Calculated properties

Formula; Space group; Case; Theory; Remark; Result
Y2Zn3Ga4Al; P-4m2; -; r2SCAN; -; "Y 4d orbital occupancy per atom 2.3; occupied Y 4d band centre relative to EF -2.64 eV; Zn 3d orbital occupancy per atom 9.9; occupied Zn 3d band centre relative to EF -8.09 eV; Ga 4s orbital occupancy per atom 1.2; occupied Ga 4s band centre relative to EF -7.21 eV"
Ti3SbTe3; P63/m, hexagonal; -; r²SCAN+rVV10; -; DOS at EF with SOC 0.39 per eV per atom
Ca2YS3; P-3m1, trigonal; uniaxial strain ε = +3% along [0001]; PBEsol; -; lowest zone-center optical phonon frequency (negative if imaginary) 115.2 cm⁻¹
BaV(PO4)2; C2/m, monoclinic; temperature: 600 K; r²SCAN+U; -; "lattice heat conductivity 1.6 W m-1 K-1; lattice thermal conductivity κl in the absence of isotopic disorder 1.6 W m-1 K-1; lattice thermal conductivity at a grain size of 100 nm 1.5 W m-1 K-1; thermal diffusivity due to phonons 0.59 mm²/s; CV/V 2.65 MJ/(m³ K); heat-capacity-weighted anharmonic linewidth-to-frequency ratio in percent 7.0"
CaV2O4; C2221; -; r²SCAN+U; -; conduction-band effective mass 19.00 m_0
Y3Ag2Ga; P4/mmm; -; r2SCAN; -; "Y 4d orbital occupancy per atom 2.1; occupied Y 4d band centre relative to EF -2.02 eV; Ag 4d orbital occupancy per atom 9.7; occupied Ag 4d band centre relative to EF -5.26 eV; Ga 4s orbital occupancy per atom 1.2; occupied Ga 4s band centre relative to EF -6.40 eV"
Ge50Sb5Te18Se27 glass (at.%); -; -; r²SCAN+rVV10; a learned potential made the glass; "ρ 5.144 g/cm^3; Young modulus 30.899 GPa; average number of nearest neighbors per atom 3.060; mean nearest-neighbour bond distance 2.574 angstrom; ΔE_form -0.021 eV atom⁻¹"
Mg14NiMnO16; Pmmm, orthorhombic; -; r2SCAN; -; "Néel temperature 166 K; mean-field estimate of the ordering temperature 394 K; paramagnetic Curie temperature θp -275 K; width of the magnon spectrum 127 meV; spin-wave velocity along the fastest direction 22 km/s"
FeNi4Al; C2/m, monoclinic; -; EAM (force field); without LO-TO splitting; ω_max(Γ) 336 cm⁻¹
Sr24Hf6O35S; P1; -; r2SCAN; -; total magnetic moment per atom 0.00 Bohr magnetons per atom
lanthanum aluminate; R-3c, rhombohedral; interstitial Br (Br_i) diffusion, rhombohedral, q=-1; r2SCAN; -; migration barrier for 3D percolation 1.41 eV
ScAlN2; R3m; -; r2SCAN; -; "lowest zone-center optical phonon frequency (negative if imaginary) 173.2 cm⁻¹; direction-averaged lattice contribution to the thermal conductivity at 300 K 78.41 W m-1 K-1; lattice contribution to the thermal conductivity normal to the c axis at 300 K 92.04 W m-1 K-1; lattice thermal conductivity κL along c at 300 K 51.15 W m-1 K-1; mean κ_lat of the monoisotopic crystal at T = 300 K 78.47 W m-1 K-1"
GdCCl; C2/m, monoclinic; recoil-free γ-ray resonance absorption by gadolinium-155; r²SCAN+rVV10; -; "Gd isomer shift relative to the SmPd3 source 0.59 mm/s; nuclear quadrupole coupling constant of gadolinium -5.37 mm/s; electric field gradient Vzz at Gd -12.2 ×10²¹ V/m²; Gd quadrupolar asymmetry parameter ηQ 0.27"
Ca3Ni2Zn2As4; P-3m1, trigonal; -; r2SCAN; -; "μ_0M_s 0.027 T; electron spin polarisation at εF -46 %"
Sr2InWO6; P21/c; -; r²SCAN+U; -; "me* (11° from [100]) 3.1 m_0; electron effective mass along [010] 4.3 m_0; electron mass 11° off the ab-plane normal 8.0 m_0"
AgBiF4; P4/mmm, tetragonal; Ag_Bi center; r²SCAN with HSE06 band edges; further charges may be stable; "charge-state transition level (-1/-2) referenced to the VBM 1.97 eV; charge-state transition level (-1/-2) under the CBM 1.84 eV"
rhombohedral PdCoO2(01-15) on tetragonal Pd4S(110); -; -; r²SCAN+rVV10; -; "W_sep 2.98 J m⁻²; shortest film–substrate distance 2.06 angstrom; contact potential difference -0.44 eV"
C3H5N5O3Zn; Cc; -; r²SCAN and r²SCAN+rVV10; -; "ε_inf 2.79; phonon contribution to the static permittivity 2.36; n 1.67; linear birefringence 0.235; normal-incidence reflectance below the band gap 0.063; electronic contribution to the polarizability 14.3 Å³ per formula unit"
BaPdAl9; P63/mmc; -; r2SCAN; -; "electric field gradient Vzz at Ba -1.42 ×10²¹ V/m²; Ba quadrupolar asymmetry parameter ηQ 0.00; magnitude of CQ(Ba) 8.09 MHz; highest Ba NQR frequency 4.05 MHz; electric field gradient Vzz at Pd -0.46 ×10²¹ V/m²; Pd quadrupolar asymmetry parameter ηQ 0.00"
Ca3AgSn3; C2/m, monoclinic; -; r2SCAN; -; "Ag 4d orbital occupancy per atom 9.8; occupied Ag 4d band centre relative to EF -5.10 eV; Sn 5s orbital occupancy per atom 1.6; occupied Sn 5s band centre relative to EF -7.35 eV; Sn 5p orbital occupancy per atom 3.7; occupied Sn 5p band centre relative to EF -2.07 eV"
melilite-type strontium zinc silicate; -; Zn_Sr center; r²SCAN with HSE06 band edges; -; "zero-phonon line energy E_ZPL for capture of a hole by the defect with charge -1 4.78 eV; relaxation energy for hole capture in charge state -1 1.76 eV; average vibrational quantum for hole capture by a center of charge -1 41 meV; classical barrier ΔEb for non-radiative hole capture in the -1 charge state 1.30 eV; photoluminescence peak energy for radiative recombination of a valence-band hole with the defect in charge state -1 3.02 eV; luminescence band width at 300 K for capture of a hole by the defect with charge -1 0.78 eV"
Zn2Si2SbAs3; C2; -; r2SCAN; -; "wavenumber ν̃ of the most intense IR line 383 cm⁻¹; integrated intensity of the strongest infrared absorption band 296 km/mol; IR intensity summed over all modes 1308 km/mol; maximum polar-mode LO frequency ωLO 392 cm⁻¹"
calcium metavanadate; C2/m, monoclinic; Nd_Ca center; r²SCAN with HSE06 band edges; "further charges may be stable; 4f levels left out"; "charge-state transition level (+1/0) referenced to the VBM 3.44 eV; charge-state transition level (+1/0) under the CBM 1.07 eV"
KSr2GaO4; Cmcm, orthorhombic; -; r2SCAN; -; "density of states effective mass for electrons 0.44 m_0; effective conduction band density of states (300 K) 7.2e+18 cm^-3; energy offset of the second conduction band from the first 0.80 eV; effective mass of holes 5.4 m_0; hole density-of-states effective mass 8.4 m_0; Nv at 300 K 6.2e+20 cm^-3"
ordered Tl2Te0.5Se2.5; I4/m, tetragonal; -; r²SCAN+rVV10; -; product of resistivity and electron mean free path along the least favourable axis 29.9 ×10⁻¹⁶ Ω m²
Na2YMnO4; C2/c, monoclinic; -; r²SCAN+U shifted to the HSE06 gap; -; "long-wavelength refractive index 1.88; ε_inf 3.54; index of refraction at 589 nm 1.93; long-wavelength refractive-index anisotropy 0.176; birefringence at a wavelength of 589 nm 0.202; Abbe value 26"
NaScAs2O7; C2, monoclinic; -; HSE06+BSE; -; "EB of the lowest-lying direct exciton 1.054 eV; lowest dipole-allowed exciton energy 4.798 eV; 589 nm refractive index with excitonic contributions included 1.881"
barium perchlorate; Fddd, orthorhombic; -; G0W0 with spin-orbit coupling; -; calculated band gap 10.00 eV
BaMn2Ti2O7; Imm2; -; r²SCAN+U; -; "electric field gradient Vzz at Ba -5.65 ×10²¹ V/m²; Ba quadrupolar asymmetry parameter ηQ 0.56; magnitude of CQ(Ba) 32.2 MHz; highest Ba NQR frequency 16.9 MHz; electric field gradient Vzz at Mn -2.95 ×10²¹ V/m²; Mn quadrupolar asymmetry parameter ηQ 0.67"
rutile magnesium fluoride; P42/mnm, tetragonal; Al_Mg center, in the growth environment that most promotes this defect; r²SCAN with HSE06 band edges; further charges may be stable; formation energy with the Fermi level at midgap -1.42 eV
ScMo5; C2/m, monoclinic; under 3 GPa; MACE-MPA-0 (machine-learned potential); -; average volume per atom 16.2 Å³ per atom
zinc tantalate; C2, monoclinic; -; PBEsol; -; total magnetic moment per atom 0.00 Bohr magnetons per atom